First-principles data

| formula | space group | system | functional | result |
|---|---|---|---|---|
| NbSi | Pnma | - | r2SCAN meta-GGA | average Bader charge of Nb 0.93 e; average Bader charge of Si -0.93 e |
| C12H10N2O5 | P-1, no. 2 | - | HSE06 hybrid DFT | calculated band-gap energy 3.29 eV |
| Ba2GaGeN | P21/m, no. 11 | positive charge carriers (holes) | HSE06 + SOC | maximum PF/τ at 300 K 14 ×10¹⁰ W/(m K² s); maximum PF/τ at 600 K 28 ×10¹⁰ W/(m K² s); maximum PF/τ at 900 K 42 ×10¹⁰ W/(m K² s) |
| PrLuO3 | Pnma, no. 62 | - | r2SCAN meta-GGA | √⟨u_a²⟩ of Pr at 298 K 0.068 Å; √⟨u_b²⟩ of Pr at 298 K 0.083 Å; rms thermal displacement of Pr atoms parallel to c at 298 K 0.075 Å; √⟨u_a²⟩ of Lu at 298 K 0.062 Å; √⟨u_b²⟩ of Lu at 298 K 0.064 Å; rms thermal displacement of Lu atoms parallel to c at 298 K 0.064 Å |
| Mg5ZnGa | P4/mmm | - | r2SCAN meta-GGA | CIE L* 91; CIELAB a* 2; CIE 1976 b* coordinate 0.00; CIE 1976 a,b chroma 2 |
| Zn3MnSe4 | I-42m | - | r2SCAN meta-GGA | m*_DOS (electrons) 0.19 mₑ; effective density of states in the conduction band at 300 K 2e+18 per cm³; splitting between the lowest CB and the next like-spin CB 0.64 eV; hole effective mass 1.0 mₑ; hole DOS effective mass 1.8 mₑ; VB effective density of states at 300 K 6.1e+19 per cm³ |
| Zr4AlC3 | P63/mmc | (10-10) surface, ending in Al (out of Zr2AlC2) over 2 Zr (out of Zr4C2), 2 C (out of Zr2AlC2), Zr2Al (out of Zr2AlC2), Zr2C2 (out of Zr4C2), Zr2C2 (out of Zr2AlC2) and Zr2AlC2 | r2SCAN meta-GGA | work function φ 3.33 eV |
| Pd3S(001) grown on XeF3(010) | - | - | r2SCAN+rVV10 | shortest nearest-neighbour distance across the interface 1.96 Å |